{"formula": "defect chalcopyrite HgGa2S4", "sg": "I-4, No. 82", "xc": "hybrid DFT (HSE06)", "theoretical E_g (direct) [eV]": 2.70, "measured": "smallest direct gap 2.85 eV (single crystal, 300 K, approximate, onset of direct transitions, Schottky barrier photosensitivity spectrum)"}
{"formula": "TlInCl6", "sg": "P312, No. 149", "xc": "hybrid DFT (HSE06)", "theoretical E_g (direct) [eV]": 3.66}
{"formula": "CsMn2Cl6", "sg": "P2_1/m, No. 11", "xc": "r²SCAN+rVV10", "mass per unit volume [g/cm^3]": 3.18, "energy relative to competing phases [meV per atom]": 38, "cohesive energy [eV per atom]": 3.45, "density of states at the Fermi level [per eV per atom]": 0.24}
{"formula": "ScFe2Ir5", "sg": "I4/mmm, No. 139", "xc": "r²SCAN, from the Fermi surface", "direction-averaged plasma frequency [eV]": 2.72}
{"formula": "NaICl2", "sg": "R-3m", "xc": "r²SCAN+rVV10", "magnetic moment [μB/atom]": 0.00}
{"formula": "Co3ZnH", "sg": "R3m, No. 160", "xc": "DFT (PBEsol)", "E_f [eV per atom]": -0.02}
{"formula": "RuPS", "sg": "P21/c", "xc": "DFT (PBE)", "mass per unit volume [g/cm^3]": 5.91, "cohesive energy [eV per atom]": 5.10, "measured": "density 6.04 g/cm³ (arsenopyrite type, 298 K, X-ray density)"}
{"formula": "Rb2Tl7Br9", "sg": "Amm2", "xc": "DFT (r2SCAN)", "magnetic moment [μB/atom]": 0.00}